Calculations on the (001) surface of TaNiP (Pnma) (ending in Ta over P) with DFT (r2SCAN) yield a γ_surf of 2.27 J/m^2. With DFT (r2SCAN), we obtain for the ThNi5Si3 (101) surface (Pnma, No. 62) (spin-unpolarized) a γ_surf of 1.94 J/m^2. Calculations on the Sn5Se6 (10-1) surface (C2/m, No. 12) (Sn5Se6 termination above Sn5Se6) with r²SCAN+rVV10 yield a γ_surf of 0.33 J/m^2. Calculations on the Sr2Al2O5 (411) surface (Ima2, No. 46) with r²SCAN+rVV10 (remark: may be polar) yield a γ_surf of 1.50 J/m^2. With r²SCAN+rVV10, we obtain for the Tl2MnSnTe4 (110) surface (I-42m, No. 121) (remark: may be polar) a γ_surf of 0.50 J/m^2. With DFT (r2SCAN), we obtain for the A15 Ti3Hg (110) surface a γ_surf of 2.03 J/m^2. With DFT (r2SCAN), we obtain for the MgVO3 (101) surface (Cmcm, No. 63) (MgVO3 termination above MgVO3) a γ_surf of 0.88 J/m^2. With DFT (r2SCAN), we obtain for the (001) surface of Ta2CoAl8 (P4/mmm) (no spin) a γ_surf of 1.65 J/m^2. With DFT (r2SCAN), we obtain for the Bi2IrO6 (010) surface (Pc, No. 7) (O termination above O and O) a γ_surf of 0.82 J/m^2. With DFT (r2SCAN), we obtain for the TiV47Ga15BC16 (01-1) surface (P1, No. 1) a γ_surf of 2.52 J/m^2. Calculations on the Sr4Te3S (010) surface (P2/c, No. 13) (2 Te termination above 2 Sr) with r²SCAN+rVV10 yield a γ_surf of 0.74 J/m^2. Calculations on the (101) surface of Hg2SiTe4 (I-42m) (5.6 Å film) with DFT (r2SCAN) yield a γ_surf of 0.12 J/m^2. Calculations on the KYMnWO6 (001) surface (P21, No. 4) with r²SCAN+U yield a γ_surf of 0.60 J/m^2. Calculations on the CrVO4-type vanadium(III) phosphate (112) surface (O termination above O) with r²SCAN+U yield a γ_surf of 0.86 J/m^2. Calculations on the Sr2YPaO6 (110) surface (P21/c, No. 14) with DFT (r2SCAN) yield a γ_surf of 1.08 J/m^2. With DFT (r2SCAN), we obtain for the HfVP (210) surface (Pnma, No. 62) (P termination above Hf) a γ_surf of 2.13 J/m^2.